First-principles data

Crystal & Space group & Method & Remark & Result \\
\hline
SnPd$_{2}$Hf$_{2}$ & P4/mbm & r2SCAN meta-GGA & - & plasma frequency 3.83 eV; v$_{F}$,rms 5.03 ×10⁵ m/s; bulk resistivity × electron mean free path 18.1 ×10⁻¹⁶ Ω m²; ω$_{p}$,min 2.68 eV; maximum Drude plasma frequency 5.44 eV; product of bulk resistivity and mean free path (ρ$_{0λ}$) along the optimal axis 9.52 ×10⁻¹⁶ Ω m² \\
TiMo2Se4S2 & P3m1 & r2SCAN with spin–orbit coupling & The undoped crystal's own electrons and holes change the coefficient by 10 μV/K or more up to 10²⁰ per cm³ at 300 K, up to 10²⁰ at 600 K and up to 10²¹ at 900 K, and the second set's often at heavier doping and lower temperature too. Those values, of which some even have their sign reversed, hang on the overlap, and on giving electrons and holes the same relaxation time. r2SCAN can close a real gap. HSE06 gives these bands a gap of 0.05 eV & conductivity-to-relaxation-time ratio (undoped, a direction, 300 K) 13 ×10¹⁸ per Ω m s; conductivity-to-relaxation-time ratio (undoped, a direction, 600 K) 17 ×10¹⁸ per Ω m s; conductivity-to-relaxation-time ratio (undoped, a direction, 900 K) 23 ×10¹⁸ per Ω m s \\